Simulation summary

We ran r2SCAN meta-GGA on CdY3N (space group Pmmm) and found that its cell volume is 113.7 Å³ and its number of atoms in the cell is 5.

We ran GGA-PBE on MgCuF4 (space group Cmmm) and found that its conventional cell volume (Z = 2) is 138.8 Å³.

When SrPdAuGe2 (space group I-4m2) is calculated with r2SCAN meta-GGA, the unit cell volume (10 atoms) is 205.8 Å³ and the volume per atom is 20.58 Å³.

When Bi2WO6 (bismuth tungsten oxide) (space group Aea2) is calculated with GGA-PBEsol, the conventional cell volume is 495.4 Å³ and the number of atoms in the cell is 36.

We ran HSE06+D3(BJ) on Y2In2Se5S (space group Cm) and found that its volume of the unit cell is 538.3 Å³, its number of atoms in the cell is 20 and its volume per atom is 26.91 Å³.

When Ba2ZrHfO6 (space group P4/mmm) is calculated with WC, the conventional cell volume (10 atoms) is 145.2 Å³.

When Ti8Cu3Zn (space group P4/mmm) is calculated with r2SCAN meta-GGA, the unit cell volume is 185.0 Å³ and the number of formula units Z is 1.

When Sr6Ga2O (space group Fm-3m) is calculated with WC, the unit cell volume (Z = 4) is 1125 Å³.

We ran r2SCAN meta-GGA on Ga4BAs3Sb2 (space group R3m) and found that its unit cell volume (hexagonal axes) is 690.1 Å³ and its number of atoms in the cell is 30.

When Au2BiScO4 (space group P-3m1) is calculated with MACE-MPA-0 (machine-learned potential), the conventional cell volume (8 atoms) is 129.4 Å³.

We ran BEEF-vdW on L12 YPd3 and found that its unit-cell volume is 72.08 Å³ and its number of atoms in the cell is 4.

When ScPO4 (space group Cmcm) is calculated with GAM, the unit cell volume is 293.6 Å³ and the number of atoms in the cell is 24.

When CuGa3As2Te2 (space group P-4m2) is calculated with r²SCAN+rVV10, the unit-cell volume is 197.0 Å³ and the number of atoms in the cell is 8.

We ran r²SCAN+rVV10 on Fe2Nb5VSe20 (space group Pm) and found that its conventional cell volume (28 atoms) is 610.7 Å³.

When Pb3Zr2O7 (space group I4/mmm) is calculated with GGA-PBEsol, the unit-cell volume (Z = 2) is 358.7 Å³.

When Al3TaO7 (space group C2221) is calculated with r²SCAN+rVV10, the volume of the unit cell is 437.2 Å³ and the number of formula units Z is 4.

We ran r²SCAN+rVV10 on MgHg4Se5 (space group I-4m2) and found that its volume of the conventional unit cell (20 atoms) is 567.6 Å³.

We ran DFT-LDA on Ga4TeSe2S (space group P3m1) and found that its unit cell volume is 194.3 Å³, its number of formula units Z is 1 and its volume per atom is 24.29 Å³.

When CaYNi2 (space group Amm2) is calculated with r2SCAN meta-GGA, the cell volume (Z = 2) is 166.7 Å³.

When Rb6PtGe2S8 (space group P-1) is calculated with rev-vdW-DF2, the volume of the unit cell (17 atoms) is 509.1 Å³.

When Ba2HgSbBi (space group Cmc21) is calculated with GGA-PBEsol, the unit cell volume (Z = 4) is 744.7 Å³.

When ZrSiO4 (zirconium(IV) silicate) (space group P-4m2) is calculated with MACE-MPA-0 (machine-learned potential), the cell volume (Z = 1) is 63.75 Å³.

We ran GGA-PBE on YRhAl (space group Pnma) and found that its volume of the conventional unit cell is 231.7 Å³ and its number of atoms in the cell is 12.

When NiCrF5 (space group C2/c) is calculated with HSE06 hybrid DFT, the volume of the conventional unit cell is 349.4 Å³, the number of formula units Z is 4 and the volume per atom is 12.48 Å³.